DFT results

Compound	Symmetry	Case	Method	Absolute RPA energy difference from the rock-salt form [meV per atom]
wurtzite LiBr	P63mc	type: rock salt	derived from the RPA on a second structure type (on r2SCAN's orbitals)	4